| Compound | Space group | Functional | Result |
|---|---|---|---|
| Al4As3Sb | Pm | r²SCAN | conventional cell volume (8 atoms) 195.5 Å³; volume per atom 24.43 Å³ |
| K<sub>4</sub>LiCuAsP | Cm | PBEsol | conventional cell volume 438.5 Å³; number of atoms in the cell 16; volume per atom 27.41 Å³ |
| ZrMoN<sub>2</sub> | P-3m1 | PBE | conventional cell volume (4 atoms) 44.67 Å³ |
| CaLa<sub>2</sub>Ni<sub>4</sub>Ga<sub>2</sub> | C2/m | r²SCAN | conventional cell volume 346.6 Å³; number of atoms in the cell 18 |
| BeAg2SnTe3S | P1, No. 1 | r²SCAN | conventional cell volume (Z = 1) 222.5 Å³ |
| barium zinc tantalate | Immm | r²SCANh | conventional cell volume 821.4 Å³; number of atoms in the cell 60; volume per atom 13.69 Å³ |
| MoCu<sub>2</sub> | I4/mmm | HSEsol | conventional cell volume (Z = 2) 75.80 Å³ |
| InGaS3 | Cmc21 | MACE-MPA-0+D3(BJ) (machine-learned potential) | conventional cell volume 439.5 Å³; number of formula units Z 4 |
| Mn<sub>2</sub>Fe<sub>5</sub>Ni | Amm2 | PBEsol | conventional cell volume 172.0 Å³; number of formula units Z 2; volume per atom 10.75 Å³ |
| Fe7Co5PtNi | P4mm | PBEsol | conventional cell volume (Z = 1) 158.3 Å³; volume per atom 11.31 Å³ |
| AuCuV2S4 | P-6m2 | PET-OMat-S (machine-learned potential) | conventional cell volume 133.2 Å³; number of atoms in the cell 8; volume per atom 16.65 Å³ |
| TaNb<sub>2</sub>CN<sub>2</sub> | Imm2 | PET-OMat-S (machine-learned potential) | conventional cell volume 134.3 Å³; number of formula units Z 2 |
| Zn<sub>4</sub>SiN<sub>4</sub> | Pc | r²SCAN | conventional cell volume 415.1 Å³; number of atoms in the cell 36; volume per atom 11.53 Å³ |
| TaVN2 | P31m | PET-OMAD-S (machine-learned potential) | conventional cell volume (12 atoms) 122.6 Å³ |
| RhPt | R-3m | r²SCAN | conventional cell volume (hexagonal axes) 87.36 Å³; number of formula units Z 3; volume per atom 14.56 Å³ |
| LiCaP | P6<sub>3</sub>/mmc | r²SCAN | conventional cell volume (Z = 2) 115.4 Å³ |
| Hf<sub>2</sub>Sn<sub>3</sub>S<sub>4</sub>Se<sub>6</sub> | P3m1 | HSE06+D3(BJ) | conventional cell volume 348.1 Å³; number of atoms in the cell 15 |
| MgPd<sub>5</sub>As | P4/mmm | r²SCAN | conventional cell volume (Z = 1) 110.2 Å³; volume per atom 15.74 Å³ |
| BeAu<sub>2</sub> | I4/mmm | SCAN+rVV10 | conventional cell volume 83.00 Å³; number of atoms in the cell 6 |
| CuCdScO<sub>3</sub> | R3m | r²SCAN+rVV10 | conventional cell volume (hexagonal axes, Z = 3) 234.2 Å³ |
| KGdCo2O6 | P4/mmm, tetragonal | MACE-MPA-0 (machine-learned potential) | conventional cell volume 111.0 Å³; number of formula units Z 1 |
| Sc<sub>6</sub>AsP<sub>2</sub>S<sub>3</sub> | C2/m | r²SCAN | conventional cell volume 446.1 Å³; number of formula units Z 2 |
| NbW<sub>5</sub> | P-3m1 | LAK | conventional cell volume 100.8 Å³; number of atoms in the cell 6 |
| ScGe2SbSe5 | P3m1 | LDA | conventional cell volume 207.0 Å³; number of atoms in the cell 9; volume per atom 23.00 Å³ |